Simulation summary

Compound	Space group	Case	Method	Remark	Formation enthalpy [eV]
rhodonite (MnSiO₃)	-	neutral V_Mn, 2i site at (0.03, 0.12, 0.15), Mn-rich conditions	r2SCAN+U	-	4.33
Y₂ScInO	P4/mmm	neutral V_O, 30-atom host supercell, chemical potentials taken from the elemental phases	DFT (PBEsol)	-	6.76
Li₁₆Zn₈Al₁₆Se₃₉	P1	neutral V_Zn, μ_Zn at the Zn-rich limit	r2SCAN+rVV10	-	0.09
Nb₆VPt	I4/mmm	neutral Nb_Pt, 32-atom host supercell, chemical potentials taken from the elemental phases	r2SCAN-L	doubtful: it includes the strain energy of another functional's geometry	1.03
Th5RuSb3	P63/mcm	neutral Ru vacancy, Ru-rich	r2SCAN+rVV10	-	1.54
MgSc₄C₂S	P6̄m2	neutral V_Sc (6-fold site), 32-atom host supercell, chemical potentials taken from the elemental phases	PET-OMat-S (machine-learned potential)	-	4.89
Pd₃SbO₈	R3̄m	neutral Oᵢ, 24-atom host supercell, chemical potentials taken from the elemental phases	DFT (PBEsol)	-	1.21
Ti₃NbN₄	Pm3̄m	neutral V_Nb, μ_Nb at the Nb-rich limit	r2SCAN meta-GGA	-	1.28
VHf₄TaC₆	P1	neutral antisite vanadium on the Hf sublattice (site 3 of 4), 36-atom host supercell, chemical potentials taken from the elemental phases	r2SCAN meta-GGA	-	1.89
HfIrAl₅	P4/mmm	neutral Hf_Ir, 56-atom host supercell, chemical potentials taken from the elemental phases	PET-OMat-S (machine-learned potential)	-	4.97
Nb₄V₂Si₅	Ibam	neutral Vac_Si, Si-rich chemical potentials, position 8j, (x, y, z) = (0.08, 0.57, 0)	r2SCAN meta-GGA	-	2.33
Y₃Sc₄InN₈	P4̄m2	neutral V_Sc (site 1 of 3), 32-atom host supercell, chemical potentials taken from the elemental phases	DFT (PBEsol)	doubtful	9.20
Cd4Hg3S6Se	R3m	neutral S vacancy (site 1 of 6), 42-atom cell, from the pure elements	TM	doubtful: it includes the strain energy of another functional's geometry	2.65
HfZr₃S₆Se₂	P1	neutral V_S (site 3 of 6), 24-atom host supercell, chemical potentials taken from the elemental phases	rVV10	doubtful: it relaxed to a cell whose proportions differ from the given one's by over 8%	4.06
wurtz-stannite Cu₂CdSiS₄	-	neutral V_Cu, μ_Cu at the Cu-rich limit	r2SCAN meta-GGA	-	0.53
Ni₉CuSi₂	P4/mmm	neutral V_Ni (site 4 of 4), 48-atom host supercell, chemical potentials taken from the elemental phases	r2SCAN meta-GGA	doubtful	1.48
SrCrF₅	C2/c	neutral V_F (site 1 of 3), 28-atom host supercell, chemical potentials taken from the elemental phases	r2SCAN meta-GGA	-	5.51
Zr₄TiC₅	R3̄m	neutral Ti_Zr (site 1 of 2), 30-atom host supercell, chemical potentials taken from the elemental phases	r2SCAN meta-GGA	-	0.47
antifluorite Mg₂Ge	Fm3̄m	neutral Cuᵢ, 24-site supercell, μ_Ge at the Ge-rich limit	DFT-LDA	doubtful: it includes the strain energy of another functional's geometry	0.91
Bi₂Se₃	P2₁/m	neutral V_Bi (site 1 of 2), 40-site supercell, μ_Se at the Se-rich limit	r2SCAN+D4	doubtful	1.66
LaGaSe₂	Pmn2₁	neutral V_La, 32-atom host supercell, chemical potentials taken from the elemental phases	rev-vdW-DF2	doubtful: it includes the strain energy of another functional's geometry	6.32
Ta₂Mn	I4/mmm	neutral V_Ta, 27-site supercell, μ_Ta at the Ta-rich limit	DFT (PBEsol)	-	4.23
Rb₂CuTaS₄	Fddd	neutral V_Rb, 32-atom host supercell, chemical potentials taken from the elemental phases	PET-OMat-S (machine-learned potential)	-	2.56
Pd₅Al₃	Pbam	neutral V_Pd, 4g site at (0.1, 0.27, 0), under Pd-rich conditions	r2SCAN meta-GGA	-	1.72
Mg₂NiN₂	R3̄m	neutral V_Mg, μ_Mg at the Mg-rich limit	r2SCAN+rVV10	-	5.66
LiRuO₃	C2/m	neutral V_O (site 2 of 2), 30-atom host supercell, chemical potentials taken from the elemental phases	DFT (PBEsol)	-	2.60
La₂GeMoO₈	I4̄	neutral V_O (next to 1 Mo), 24-atom host supercell, chemical potentials taken from the elemental phases	r2SCAN meta-GGA	-	5.17
Hf₅TiC₂N₄	P3̄m1	neutral V_N (site 2 of 2), 36-atom host supercell, chemical potentials taken from the elemental phases	r2SCAN meta-GGA	doubtful	3.51
V₅Si	Cmmm	neutral Vac_Si, μ_Si at the Si-rich limit	r2SCAN meta-GGA	-	3.92
TaFe₄Al₃	P4/mmm	neutral Ta_Al (next to 5 Al, 8 Fe and 1 Ta), 32-atom host supercell, chemical potentials taken from the elemental phases	MACE-MPA-0 (machine-learned potential)	-	0.09
YRuZn₄	F4̄3m	neutral Y_Zn, 24-atom host supercell, chemical potentials taken from the elemental phases	SOGGA11	-	1.44
Sr₂YAsO₆	R3̄	neutral V_O, 30-atom host supercell, chemical potentials taken from the elemental phases	r2SCAN+D3(BJ)	-	4.83